Fe(110) on LaAlO3(10−14) (rhombohedral perovskite structure) was studied in r2SCAN+rVV10 with HSE06 band edges, where its n-SBH equals 1.33 eV. LaPt₄Au in F-43m was studied in r²SCAN, where its shear modulus G equals 65.7 GPa, its modulus of elasticity in tension equals 175 GPa, its transverse contraction ratio equals 0.33, its D_calc equals 16.7 g/cm^3, its bulk modulus −V(∂P/∂V) equals 176 GPa and its universal anisotropic index equals 0.18. DyOF in R-3m (at 300 K) was studied in r²SCAN, where its phononic part of the thermal conductivity equals 6.9 W m⁻¹ K⁻¹, its isotope-pure lattice thermal conductivity (LTC) equals 6.9 W m⁻¹ K⁻¹, its lattice thermal conductivity at a crystallite size of 100 nm equals 4.8 W m⁻¹ K⁻¹, its phonon thermal diffusivity equals 2.6 mm²/s, its isochoric heat capacity Cv equals 2.65 MJ/(m³ K) and its heat-capacity-weighted anharmonic phonon linewidth as a percentage of frequency equals 2.7. C4H12N18O4Zn in P21/c was studied in r2SCAN+rVV10, where its N 2p PDOS per atom integrated over occupied states equals 3.2, its barycentre of the filled part of the N 2p band referenced to the valence band edge Ev equals -4.57 eV, its H 1s PDOS per atom integrated over occupied states equals 0.4 and its barycentre of the filled part of the H 1s band referenced to the valence band edge Ev equals -7.62 eV. Within r²SCAN, WSi₂O₇ in P4bm is found to have a formation enthalpy of -2.70 eV atom⁻¹. a Ti₃Te₅(310) slab in P-1 (terminated by Ti₃Te₅ over Ti₃Te₅) was studied in r2SCAN+rVV10, where its scalar surface stress ½ Tr f (positive if tensile) equals -0.1 N/m. Within r2SCAN+rVV10, NH₄BAsO₄F in Cc is found to have a distance between the nearest nitrogen and hydrogen atoms of 1.02 Å, a distance between the nearest boron and fluorine atoms of 1.40 Å, a distance between the nearest boron and oxygen atoms of 1.46 Å and a distance between the nearest arsenic and oxygen atoms of 1.65 Å. CdAl₃Sb₅ in I4₁/a was studied in r2SCAN+rVV10, where its net spin moment equals 0.00 Bohr magnetons per atom. MnScAsO₆ in P312 was studied in r2SCAN+U, where its compression modulus equals 197 GPa. SrCr₂P₂ in I4/mmm was studied in r²SCAN, where its Cr 3d PDOS per atom integrated over occupied states equals 5.1, its barycentre of the filled part of the Cr 3d band referenced to the Fermi energy equals -2.15 eV, its P 3p PDOS per atom integrated over occupied states equals 4.2 and its barycentre of the filled part of the P 3p band referenced to the Fermi energy equals -3.53 eV. NbV₂Te₆ in C2/m was studied in r2SCAN+rVV10, where its D_calc equals 6.61 g/cm^3. W7Tc5Zn2Si22 in P4/mmm was studied in r²SCAN, where its volume per atom equals 13.2 Å³ per atom. Mg3CdO2S2 in C2 was studied in r²SCAN, where its volume per atom equals 17.3 Å³ per atom. CaBiGaB₂O₇ in Cmm2 was studied in r²SCAN, where its mean Bader basin volume V_Bader of Ca equals 11.6 Å³, its mean Bader basin volume V_Bader of Bi equals 16.9 Å³, its mean Bader basin volume V_Bader of Ga equals 8.2 Å³, its mean Bader basin volume V_Bader of B equals 1.2 Å³ and its mean Bader basin volume V_Bader of O equals 13.2 Å³. Within r²SCAN, Dy3GaO6 in Cmc21 (at 300 K) is found to have a lattice thermal conductivity (κl) along [100] of 5.6 W m⁻¹ K⁻¹, a lattice thermal conductivity along the b axis of 4.9 W m⁻¹ K⁻¹ and a lattice thermal conductivity along the c axis of 7.3 W m⁻¹ K⁻¹. ZrAuZn₂ in F-43m was studied in r²SCAN, where its optical dielectric constant (real part, 633 nm) equals 0.06 and its imaginary dielectric function ε2(633 nm) equals 19. Cd₂Zn₅FeSnS₉ in Cm was studied in r²SCAN, where its D_calc equals 4.37 g/cm^3, its energy relative to the most stable decomposition products equals 53 meV/atom and its atomisation energy per atom equals 3.23 eV atom⁻¹. La₆RuRh in R-3 was studied in r²SCAN, where its average partial charge on lanthanum by Bader partitioning equals 0.69 e, its average partial charge on ruthenium by Bader partitioning equals -2.13 e and its average partial charge on rhodium by Bader partitioning equals -2.04 e. amorphous Hf70Cu30 was studied in r²SCAN (remark: a learned potential made the glass; this method failed its lab check), where its κe + κL at 100 K equals 1.74 W m⁻¹ K⁻¹, its κe + κL at 150 K equals 2.43 W m⁻¹ K⁻¹, its κe + κL at 200 K equals 3.12 W m⁻¹ K⁻¹, its κe + κL at 250 K equals 3.79 W m⁻¹ K⁻¹, its κe + κL at 400 K equals 5.84 W m⁻¹ K⁻¹ and its κe + κL at 500 K equals 7.24 W m⁻¹ K⁻¹. Hg₃AsPCl₂ in P1 was studied in rev-vdW-DF2, where its volume per atom equals 28.0 Å³ per atom. Within LDA, a neutral vacant Si site (site 2 of 6) in Si₈CGe₇ in Pmm2 (32-atom cell, μi = μi(pure element)) (remark: doubtful: it includes the strain energy of another functional's geometry) is found to have a defect formation enthalpy ΔHf of 2.22 eV. Within r²SCAN, La₂Rh₂Al in Cmce is found to have a plasma frequency ωp of 3.14 eV, an rms electron group velocity at EF of 3.11 ×10⁵ m/s, a resistivity–mean free path product (ρλ) of 16.7 ×10⁻¹⁶ Ω m², a plasma frequency along the direction where it is lowest of 2.97 eV, a Drude plasma energy (maximum over directions) of 3.27 eV and a product of resistivity and electron mean free path along the most favourable axis of 15.5 ×10⁻¹⁶ Ω m². Rb₃(B₁₂H₁₂)I in R-3m was studied in r²SCAN, where its electron mass m* in the basal (ab) plane equals 0.40 m_0 and its electron effective mass along c equals 0.51 m_0. LaSb₂ in Cmce was studied in r2SCAN+rVV10, where its density of states at the Fermi energy including spin-orbit interaction equals 0.28 per eV per atom.